Computed values

| compound | symmetry | case | functional | remark | result |
|---|---|---|---|---|---|
| In2NpSbO8 | #65 | - | HSE06 | - | theoretical band-gap energy 3.15 eV |
| KMn2HTe2 | #59 | - | r²SCAN+rVV10 | - | V/N 27.4 Å^3/atom |
| Sc8Sb3PTe4 | #166 | - | r2SCAN | - | mean Bader atomic volume of scandium 12.2 Å³; mean Bader atomic volume of antimony 37.6 Å³; mean Bader atomic volume of phosphorus 30.8 Å³; mean Bader atomic volume of tellurium 38.5 Å³ |
| PbLaMgTaO6 | R3 | - | an optimally tuned hybrid (PBE-based) | - | tuned short-range Hartree–Fock exchange fraction 21.9 %; spread of the Wannier function used for tuning 2.17 Å² |
| Nd4B4O11F2 | #15 | - | r2SCAN | - | low-frequency dielectric constant 14.4 |
| ordered Ta1.5Nb0.5Si(131) surface | #65 | - | r2SCAN | - | γ_surf 2.68 J/m2 |
| Sb2As | #12 | - | r²SCAN+rVV10 | - | resistivity × MFP, worst axis 40.4 ×10⁻¹⁶ Ω m² |
| ZnBe3Se4 | #215 | interstitial H atom | HSE06 | - | ε(-/+) − E_v 1.55 eV; E_c − ε(-/+) 2.01 eV |
| RuPtAl2 | #42 | - | PET-MAD-S 1.6 (machine-learned potential) | - | K_0 193 GPa |
| Y5Cu2In | #140 | - | r2SCAN | - | plasma frequency 2.17 eV; √⟨v_F²⟩ 2.08 ×10⁵ m/s; ρ_0λ product 23.8 ×10⁻¹⁶ Ω m²; minimum plasma frequency 2.16 eV; largest principal value of ω_p 2.18 eV; ρ × λ (best axis) 23.8 ×10⁻¹⁶ Ω m² |
| Au5NiSb | #123 | - | vdW-DF3-opt1 | - | V/N 18.4 Å^3/atom |
| orthorhombic LaBO3(101)/cubic PbSe(100) | - | - | r²SCAN+rVV10 with HSE06 band edges | - | valence band offset (LaBO3 relative to PbSe) -3.22 eV; conduction band offset (LaBO3 relative to PbSe) 3.20 eV |
| Co4ZnGa11 | #10 | - | r2SCAN | - | net magnetic moment μ 0.00 μB/atom |
| CrB-type YGe | #63 | - | r2SCAN | - | Bader partial charge averaged over Y sites 1.53 e; Bader partial charge averaged over Ge sites -1.53 e |
| Zn2AlO2N | Cmc21 | S on N's site | r²SCAN with HSE06 band edges | further charges may be stable | ε(0/+) − E_v 3.26 eV; E_c − ε(0/+) 0.05 eV |
| Ge2SnS4 | #12 | - | PBEsol | - | formation energy per atom -0.31 eV atom⁻¹ |
| ordered Mg0.5Zn0.5La | #225 | - | r²SCAN+D3(BJ)-ATM | - | V/N 28.2 Å^3/atom |
| MgBi4O8 | #2 | - | r2SCAN | - | formation energy per atom -1.42 eV atom⁻¹ |
| NiAg2In | #139 | - | RPA@r²SCAN | - | formation energy per atom 0.04 eV atom⁻¹ |
| Cr3Ni | #223 | - | r2SCAN | - | C_abs/V of a small sphere in water (400–700 nm) 8.8 μm²/μm³; C_abs/V of a small sphere in water (700–1350 nm) 3.9 μm²/μm³ |
| CaGd2O4 | #227 | at 300 K | r2SCAN | - | κ_lat 12 W/(m·K); lattice thermal conductivity κ_pure of isotopically pure material 12 W/(m·K); phonon thermal conductivity κ_ph in grains of size 100 nm 5.5 W/(m·K); phonon thermal diffusivity 5.7 mm²/s; isochoric heat capacity Cv 2.12 MJ/(m³ K); specific-heat-weighted anharmonic phonon linewidth in percent of frequency 2.0 |
| ordered Cd0.75Zn0.25S | #215 | Cd vacancy defect | r²SCAN with HSE06 band edges | further charges may be stable | ε(0/2+) − E_v 0.68 eV; E_c − ε(0/2+) 1.66 eV; ε(2-/-) − E_v 1.23 eV; E_c − ε(2-/-) 1.10 eV |
| TlInCdGeTe4 | I222 | - | HSE06 | - | theoretical smallest direct gap 0.547 eV |
| ScZrNi4Ga2 | P-6m2 | - | LDA | - | V/N 13.7 Å^3/atom |